Calculated properties

According to optB88-vdW, tetragonal FePt2Cd (P4/mmm) has a unit cell volume (Z = 1) of 63.08 Å³.

According to r2SCAN+D3(BJ), triclinic HfZr2PtSe8 (P1) has a unit cell volume of 584.1 Å³ and a number of formula units Z of 2.

At the MS-B86bl level, TiPtSn (P63/mmc) shows a unit cell volume (6 atoms) of 104.5 Å³ and a volume per atom of 17.41 Å³.

According to PET-OMat-S (machine-learned potential), orthorhombic Cd4S3Te (Pmn21) has a unit cell volume of 455.1 Å³ and a number of formula units Z of 2.

At the HISS level, orthorhombic TiMo6Cr (Cmmm) shows a unit cell volume (Z = 2) of 237.3 Å³ and a volume per atom of 14.83 Å³.

At the PET-OMat-S (machine-learned potential) level, orthorhombic TiPN3 (Amm2) shows a unit cell volume of 130.0 Å³ and a number of formula units Z of 2.

According to DFT-HSE06, monoclinic LiBe2InTe4 (Pc) has a unit cell volume (Z = 2) of 432.5 Å³.

According to MS0, cubic Sr2FeTaO6 (Fm-3m) has a unit cell volume (Z = 4) of 506.0 Å³.

At the DFT-r2SCAN level, rhombohedral Zn4Si3GeO12 (R3) shows a unit cell volume (hexagonal axes) of 518.9 Å³ and a number of atoms in the cell of 60.

According to DFT-PBEsol, LaIrC2 (Cmcm) has a unit cell volume of 225.9 Å³ and a number of atoms in the cell of 16.

At the r2SCAN+rVV10 level, hexagonal Ga2HfS4 (P63/mmc) shows a unit cell volume of 307.0 Å³, a number of formula units Z of 2 and a volume per atom of 21.93 Å³.

At the PET-OMat-S+D3(BJ) (machine-learned potential) level, ε-InSe (P-6m2) shows a unit cell volume (8 atoms) of 234.3 Å³.